Computed values

| formula | symmetry | system | functional | Ru IS vs. Ru metal [mm/s] | quadrupole coupling eQV_zz at the Ru site [mm/s] | principal component of the electric field gradient at the ruthenium site [×10²¹ V/m²] | ηQ(Ru) |
|---|---|---|---|---|---|---|---|
| RuAgP | P4/nmm, tetragonal | 99Ru Mössbauer spectrum | r²SCAN | -0.45 | 0.22 | 2.81 | 0.00 |
| ScNbRu₂ | P4/mmm, tetragonal | 99Ru Mössbauer spectrum | r²SCAN | -0.03 | 0.02 | 0.25 | 0.00 |
| Sc₄RuPd₂Sn | R3̄m, rhombohedral | 99Ru Mössbauer spectrum | r²SCAN | 0.10 | 0.34 | 4.34 | 0.00 |
| LaRu₂GeC | Cmcm, orthorhombic | 99Ru Mössbauer spectrum | r²SCAN | -0.24 | -0.47 | -6.05 | 0.64 |
| AuRuF₆ | C2/m, monoclinic | 99Ru Mössbauer spectrum | r2SCAN+rVV10 | -0.05 | 0.60 | 7.73 | 0.36 |
| Ta3WRu | Cmcm | 99Ru Mössbauer spectrum | r²SCAN | 0.01 | 0.14 | 1.78 | 0.70 |
| RuCuSn₄ | I4/mcm, tetragonal | 99Ru Mössbauer spectrum | r²SCAN | -0.62 | 0.10 | 1.33 | 0.00 |
| CuRuO4 | I41/a | 99Ru Mössbauer spectrum | r2SCAN+rVV10 | 0.55 | -0.35 | -4.48 | 0.00 |
| WMoRuRh | Pmmm, orthorhombic | 99Ru Mössbauer spectrum | r²SCAN | 0.03 | 0.09 | 1.11 | 0.70 |
| HfTi2Ru | Immm | 99Ru Mössbauer spectrum | r²SCAN | 0.11 | 0.18 | 2.29 | 0.29 |
| Y₃RuSi₃ | Pnma, orthorhombic | 99Ru Mössbauer spectrum | r²SCAN | -0.35 | -0.13 | -1.72 | 0.82 |
| RuRhPt2 | Cm | 99Ru Mössbauer spectrum | r²SCAN | -0.23 | 0.17 | 2.21 | 0.83 |